With r2SCAN with the coupling to phonons, we obtain for HfCu4Cd [F-43m] an electronic heat capacity coefficient γ_el (r2SCAN functional) of 1.88 mJ/(mol K²).
Calculations on InSb2Te4 [R-3m] with r2SCAN with the coupling to phonons yield an electronic heat capacity coefficient γ_el (r2SCAN functional) of 15.74 mJ/(mol K²).
Calculations on Lu5SbTe5 [C2/m] with r2SCAN with the coupling to phonons yield an electronic heat capacity coefficient γ_el (r2SCAN functional) of 9.70 mJ/(mol K²).
With r2SCAN with the coupling to phonons, we obtain for Be4Si2C5 [P-3m1] an electronic heat capacity coefficient γ_el (r2SCAN functional) of 9.15 mJ/(mol K²).
Calculations on DyPd2Sn [Fm-3m] with r2SCAN with the coupling to phonons yield an electronic heat capacity coefficient γ_el (r2SCAN functional) of 10.96 mJ/(mol K²).
Calculations on Nb6PbTe [P4/nmm] with r2SCAN with the coupling to phonons yield an electronic heat capacity coefficient γ_el (r2SCAN functional) of 23.42 mJ/(mol K²).
With r2SCAN with the coupling to phonons, we obtain for Ti2GaN [P63/mmc] an electronic heat capacity coefficient γ_el (r2SCAN functional) of 5.03 mJ/(mol K²).